MS1 run on tetragonal Sn3Np (space group P4/mmm, no. 123) finished: total spin moment per formula unit = 0.00 μB